According to GGA-PBEsol, hcp K (remark: doubtful) has an avg. NN distance rNN of 4.645 Å, a lattice parameter a of 4.652 Å, a cell length c of 7.579 Å and a min. NN distance for K of 4.645 Å.
At the GGA-PBEsol level, beta-cristobalite O2Si [I-42d] (ε_biax = +2% in the (001) plane, all other strains zero) shows an avg. NN distance rNN of 1.620 Å, a shortest bond length from O to its first coordination sphere of 1.620 Å and a longest O–neighbour distance in the first coordination sphere of 1.620 Å.
At the GGA-PBE level, the (11-20) surface of ZnHg2S2Se [P3m1] (6.2 Å film) shows an avg. NN distance rNN of 2.448 Å, a height difference between the highest and lowest nuclei in the film of 4.872 Å and a shortest interatomic distance d_min of 2.283 Å.
At the GGA-PBEsol level, antifluorite Li2S (sheared by +1.5% between the [110] and [001] axes) shows an avg. NN distance rNN of 2.436 Å, a shortest bond length from Li to its first coordination sphere of 2.436 Å and a longest Li–neighbour distance in the first coordination sphere of 2.462 Å.
At the GGA-PBEsol level, O4SiTi [P2_1] (lattice parameters set to GeSiO4 values) shows an avg. NN distance rNN of 1.685 Å and an average Ti-site bond length (4 nearest neighbors) of 1.806 Å.
According to GGA-PBEsol, PtCu2 [Fd-3m] (on the lattice of MgCu2) has an avg. NN distance rNN of 2.596 Å and an average Pt-site bond length (16 nearest neighbors) of 2.910 Å.
At the PBE+D3(BJ) level, a sheet of Hg3AsSe4I [P63mc] (1 layer) shows an avg. NN distance rNN of 2.575 Å, a thickness between the outermost atoms of 3.618 Å and a lattice parameter a of 7.665 Å.
At the GGA-PBE level, a (11-20)-oriented surface of magnesium tin nitride MgSnN2 [P3m1] (3.5-Å-thick slab) shows an avg. NN distance rNN of 1.969 Å, a height difference between the highest and lowest nuclei in the film of 1.839 Å and a shortest interatomic distance d_min of 1.956 Å.
At the GGA-PBE level, ordered NiGe0.5Si0.5 (001) [P2_1/m] (17.3-Å-thick slab) shows an avg. NN distance rNN of 2.313 Å, a height difference between the highest and lowest nuclei in the film of 16.22 Å and a shortest interatomic distance d_min of 2.270 Å.
According to LDA, CSi3 [P-3m1] (lattice parameters set to Ge3C values) has an avg. NN distance rNN of 2.126 Å and a mean distance between the Si site and its first-shell neighbors of 2.309 Å.
At the GGA-PBEsol level, intermetallic MgCu2 [P6/mmm] (lattice parameters set to LaCu2 values) shows an avg. NN distance rNN of 2.678 Å and an average Mg-site bond length (12 nearest neighbors) of 3.099 Å.
At the GGA-PBEsol level, NbTiMo2 [Cmmm] (on the lattice of NbWMo2) shows an avg. NN distance rNN of 2.715 Å and an average Ti-site bond length (8 nearest neighbors) of 2.725 Å.
At the GGA-PBEsol level, intermetallic TiMo2 [I4/mmm] (lattice parameters set to WMo2 values) shows an avg. NN distance rNN of 2.686 Å and an average Ti-site bond length (8 nearest neighbors) of 2.750 Å.
At the GGA-PBEsol level, FSbSrZn [P4/nmm] (lattice parameters set to SrZnAsF values) shows an avg. NN distance rNN of 2.534 Å and an average Sb-site bond length (4 nearest neighbors) of 2.643 Å.
At the GGA-PBEsol level, body-centered cubic Li (ε_biax = -2.25% in the (111) plane, all other strains zero) shows an avg. NN distance rNN of 2.915 Å, a shortest bond length from Li to its first coordination sphere of 2.915 Å and a longest Li–neighbour distance in the first coordination sphere of 2.974 Å.
At the GGA-PBEsol level, L10 CoNi (110) (6.9-Å-thick slab) shows an avg. NN distance rNN of 2.371 Å, a height difference between the highest and lowest nuclei in the film of 5.060 Å and a shortest interatomic distance d_min of 2.355 Å.
At the GGA-PBEsol level, alpha-NaFeO2-type NaInO2 [R-3m] (on the lattice of CuInO2) shows an avg. NN distance rNN of 1.980 Å and an average Na-site bond length (2 nearest neighbors) of 1.931 Å.
At the GGA-PBE level, a (010)-oriented surface of hafnium tungsten oxide HfWO4 [Cmmm] (7.0-Å-thick slab) shows an avg. NN distance rNN of 1.981 Å, a height difference between the highest and lowest nuclei in the film of 6.285 Å and a shortest interatomic distance d_min of 1.894 Å.
According to r²SCAN+D3(BJ), a freestanding sheet of Hf2S4Te2Zr [C2/m] (1-layer) has an avg. NN distance rNN of 2.617 Å, a thickness between the outermost atoms of 3.740 Å, a lattice parameter a of 6.511 Å and a cell parameter along the b axis of 11.27 Å.
At the GGA-PBE level, ordered Ga0.4Al0.6Sb (010) [Cm] (8.8-Å-thick slab) shows an avg. NN distance rNN of 2.682 Å, a height difference between the highest and lowest nuclei in the film of 7.222 Å and a shortest interatomic distance d_min of 2.669 Å.
According to GGA-PBEsol, the silver oxide Ag2O [P-3m1] (lattice parameters set to Ti2O values) has an avg. NN distance rNN of 2.197 Å and an average Ag-site bond length (3 nearest neighbors) of 2.197 Å.
According to GGA-PBE, a (001)-oriented surface of tin fluoride SnF2 [P4_12_12] (8.5-Å-thick slab) has an avg. NN distance rNN of 2.109 Å, a height difference between the highest and lowest nuclei in the film of 7.024 Å and a shortest interatomic distance d_min of 2.107 Å.
According to GGA-PBEsol, CsAuBr3 [I4/mmm] (on the lattice of CsAuI3) has an avg. NN distance rNN of 2.783 Å.
According to GGA-PBEsol, intermetallic Al3Ag [P4/mmm] (lattice parameters set to Ru3Ag values) has an avg. NN distance rNN of 2.687 Å and an average Al-site bond length (12 nearest neighbors) of 2.718 Å.
According to GGA-PBEsol, the gallium aluminum nitride GaAl2N3 [P3m1] (ε_biax = -3% in the (0001) plane, all other strains zero) has an avg. NN distance rNN of 1.867 Å, a shortest bond length from Al to its first coordination sphere of 1.861 Å and a longest Al–neighbour distance in the first coordination sphere of 1.873 Å.
According to GGA-PBEsol, famatinite Cu3S4Sb [I-42m] (sheared by +1.5% between the [110] and [001] axes) has an avg. NN distance rNN of 2.284 Å, a shortest bond length from Cu to its first coordination sphere of 2.258 Å and a longest Cu–neighbour distance in the first coordination sphere of 2.266 Å.
At the GGA-PBEsol level, intermetallic LaAg [Pm-3m] (lattice parameters set to LaZn values) shows an avg. NN distance rNN of 3.194 Å and an average Ag-site bond length (8 nearest neighbors) of 3.194 Å.
According to GGA-PBEsol, rock-salt CTi (ε_biax = +2.4% in the (001) plane, all other strains zero) has an avg. NN distance rNN of 2.147 Å, a shortest bond length from C to its first coordination sphere of 2.147 Å and a longest C–neighbour distance in the first coordination sphere of 2.198 Å.
At the r²SCAN level, the cadmium oxide CdO [Fm-3m] (+2.4% [111] uniaxial strain, lateral dimensions fixed) shows an avg. NN distance rNN of 2.372 Å, a shortest bond length from Cd to its first coordination sphere of 2.372 Å and a longest Cd–neighbour distance in the first coordination sphere of 2.372 Å.
According to GGA-PBEsol, the zirconium niobium carbide ZrNb2C3 [P-3m1] (lattice parameters set to TaNb2C3 values) has an avg. NN distance rNN of 2.212 Å and an average Zr-site bond length (6 nearest neighbors) of 2.266 Å.
At the GGA-PBE level, a (11-20)-oriented surface of greenockite (CdS) (6.3-Å-thick slab) shows an avg. NN distance rNN of 2.501 Å, a height difference between the highest and lowest nuclei in the film of 4.430 Å and a shortest interatomic distance d_min of 2.468 Å.
At the GGA-PBEsol level, B2 AlRu [Pm-3m] (ε_biax = +2.4% in the (001) plane, all other strains zero) shows an avg. NN distance rNN of 2.619 Å, a shortest bond length from Al to its first coordination sphere of 2.619 Å and a longest Al–neighbour distance in the first coordination sphere of 2.619 Å.